## BaCaSn2O6 (#31)
r²SCAN results
elastic constant C44: 76.4 GPa
elastic constant C55: 86.7 GPa
elastic constant C66: 89.8 GPa

## LuCuO2 (#166), n-type conduction
HSE06+SOC results
(S²σ/τ)_max at T = 300 K subject to abs(S) ≥ 100 μV/K: 14 ×10¹⁰ W/(m K² s)

## Pt12ZnSb3 (P4/mmm)
r²SCAN results
zinc electric field gradient (Vzz): 0.31 ×10²¹ V/m²
Zn-site field-gradient asymmetry parameter: 0.00
unsigned quadrupole coupling constant (QCC) of Zn: 0.918 MHz
highest NQR transition frequency for Zn: 0.275 MHz

## (0 0 1)-oriented LiScSi2O6 surface (#15), 5.0 Å film
HISS results
computed minimum direct band gap: 5.686 eV

## SnGe5 (#44), +3% biaxial strain in the (010) plane
LDA+SOC results
density of states N(E) averaged over approximately EF ± 0.2 eV: 0.070 states/eV per atom

## Tl3LaPu2Se6 (C2/m)
r2SCAN+rVV10 shifted to the HSE06 gap results
refractive index at 589 nm approximately along c*: 2.75
real part of the refractive index at 589 nm with the electric field 9° off the a axis: 2.83
index of refraction along b at a wavelength of 589 nm: 2.91

## BeAlH5 (#4)
r²SCAN results
beryllium electric field gradient (Vzz): -0.091 ×10²¹ V/m²
Be-site field-gradient asymmetry parameter: 0.31
unsigned quadrupole coupling constant (QCC) of Be: 0.116 MHz
highest NQR transition frequency for Be: 0.059 MHz
aluminum electric field gradient (Vzz): 0.32 ×10²¹ V/m²
Al-site field-gradient asymmetry parameter: 0.32

## SiSe2 (#14), Se self-interstitial
r2SCAN+rVV10 with HSE06 band edges results
transition level ε(+/0) measured from the VBM: 0.33 eV
transition level ε(+/0) measured down from the CBM: 2.75 eV
transition level ε(0/-) measured from the VBM: 2.69 eV
transition level ε(0/-) measured down from the CBM: 0.40 eV
transition level ε(-/2-) measured from the VBM: 2.81 eV
transition level ε(-/2-) measured down from the CBM: 0.27 eV

## Ce3W2N6 (#139)
r²SCAN results
magnitude of the spin contribution to the cerium magnetic moment in the presence of SOC: 0.68 μ_B

## scheelite LuVO4, +0.75% shear strain between [001] and [100]
r²SCAN results
CBM effective mass: 2.25 mₑ

## C11H15N3O3 (#4)
r2SCAN+rVV10 shifted to the HSE06 gap results
index of refraction along b at a wavelength of 589 nm: 1.66
index of refraction at 589 nm for light polarized 25° from the c-axis: 1.82
real part of the refractive index at 589 nm with the electric field 40° off the a axis: 2.64

## Al2SSe2 (#12)
GGA-PBEsol results
lowest Γ-point phonon frequency excluding acoustic modes (imaginary reported as negative): 70.26 cm^-1